Computed values

Formula, Symmetry, Case, Method, Remark, E_vac − EF [eV]
AlNi₂Sc, Fm3̄m, "(100) facet, terminated by ScAl over 2 Ni", r2SCAN, -, 3.57
ZrTi3N4, Pm-3m, "(210) surface, ending in ZrTiN2 over Ti2N2", r2SCAN, -, 2.37
Heusler AlMnNi₂, -, "(100) facet, terminated by MnAl over 2 Ni", r2SCAN, -, 4.17
BFe₂Ni, Pnma, (031) facet, r2SCAN, -, 4.84
Ti4Cu2O, Fd-3m, "(111) surface, ending in 3 Cu over 3 Ti", r2SCAN, -, 4.39
Cu₂I₃, Cc, "(010) facet, 18.4 Å thin film", PBEsol, -, 5.65
S₃Se₄SiY₈, R3̄m, "(101̄1) facet, terminated by 2 Y over SiSe₂S", r2SCAN, -, 2.70
Cu2MnGe, I4/mmm, (111) surface, r2SCAN, -, 4.37
Cu₃Ga₈Mo₂, I4̄3d, "(100) facet, terminated by Mo₂Cu over 4 Ga", r2SCAN, -, 3.79
AgAuZr₆, I4/mmm, "(100) facet, 6.7 Å thin film", r2SCAN, -, 3.83
Ga₃LaSr, Cmcm, "(130) facet, terminated by Sr over La", r2SCAN, -, 2.32
Ca₃IrO₆Sr, C2, "(010) facet, terminated by 2 Sr over 2 O", r2SCAN, -, 2.21
Li2Zr2IrPtAlSn, R3m, (11-20) surface, r2SCAN, -, 3.25
L12 TiAl3, Pm-3m, (221) surface, r2SCAN, -, 4.25
Fe3Ir, -, "(100) film, about 8 Å thick ({0001} on the underlying hexagonal axes)", r2SCAN, doubtful, 4.98
LaNiGa2, Cmmm, "(001) surface, no spin", r2SCAN, -, 2.91
AgBiLi₂, Pnma, (100) facet, r²SCAN+D4, -, 3.56
Si₂WZr₂, P4/mbm, "(110) facet, terminated by half a layer of Si over Zr", r2SCAN, -, 4.12
Sc₄SiTe₃, P2/c, "(100) facet, terminated by half a layer of Te over 2 Sc", r2SCAN, -, 4.52
ordered Ba₀.₅Ca₁.₅Zn, P4mm, "(101) facet, terminated by Zn over Ca", r2SCAN, -, 3.05
CNbSe₂Ta, -, "nanosheet, 180°-twisted bilayer, Se-on-Nb stacking", rev-vdW-DF2, doubtful, 5.20
GePd₂SiY, I4mm, "(001) facet, terminated by half a layer of Ge over 2 Pd", r2SCAN, -, 4.58
LaRuSi₃, I4mm, "(101) facet, terminated by La over Si", r2SCAN, -, 2.25
Au₂InZr₂, P4/mbm, "(110) facet, terminated by Zr over Au", r2SCAN, -, 3.81
As₂Co₂La, I4/mmm, "(103) facet, terminated by Co over As", r2SCAN, -, 3.93
LaIr2B2C, I4/mmm, "(100) surface, 3.8 Å film", rev-vdW-DF2, -, 4.40
SbSnTa₆, Pm3̄, "(100) facet, terminated by Ta₂Sb over Ta", r2SCAN, -, 4.06
MgZn2-type Re₂Sc, -, "(101̄1) facet, terminated by Re over ScRe", r2SCAN, -, 3.54
TiBeGe, P63/mmc, (10-12) surface, r2SCAN, -, 4.56
Mg23Al30, R-3, "(10-11) surface, ending in Mg over Mg and Mg2Al", r2SCAN, -, 3.52
Hf₂Sc₃Si₄, P4₁2₁2, "(110) facet, terminated by Sc₅Si₄ over 2 Si", r2SCAN, -, 4.17
CuDySi, P6₃/mmc, "(0001) facet, terminated by Dy over CuSi", r2SCAN, -, 3.36